Calculated properties

HSE06 hybrid DFT predicts that Fe3O24P6Sb2Ti (No. 1) has a calculated band gap of 1.01 eV.
HSE06 hybrid DFT predicts that CdNRhSr2 (No. 123) ([001] axis strained uniaxially by -1%) has a calculated band gap of 0.00 eV.